Reported measurements

formula, source, volume of the unit cell
"Sn (diamond, Fd-3m, 8 atoms per cell, gray tin)", experimental, "269.6 Å³, or 33.70 Å³ per atom"